Task: estimate the r²SCAN result for C4 Hf1 Ta1 W2 (space group C2/m).
Answer: cell volume (Z = 2) 176.2 Å³

Task: estimate the GFN1-xTB (tight binding) result for Co1 Ni1 Si4 (space group Imma).
Answer: cell volume (48 atoms) 680.3 Å³